{"formula": "monoclinic In2Au2Se3S", "sg": "C2, monoclinic", "xc": "r2SCAN+rVV10", "volume of the unit cell [Å³]": 414.1, "number of formula units Z": 2}
{"formula": "3R-ScCuO2", "xc": "DFT (PBE)", "volume of the unit cell (hexagonal axes) [Å³]": 156.2, "number of atoms in the cell": 12, "volume per atom [Å³]": 13.02}
{"formula": "monoclinic Ta6NbHfC4", "sg": "Cm, monoclinic", "xc": "PET-OMAD-S (machine-learned potential)", "volume of the unit cell [Å³]": 332.7, "number of formula units Z": 2, "volume per atom [Å³]": 13.86}
{"formula": "monoclinic AlGa3In2P6", "sg": "Cm, monoclinic", "xc": "GFN1-xTB (tight binding)", "volume of the unit cell [Å³]": 558.2, "number of formula units Z": 2}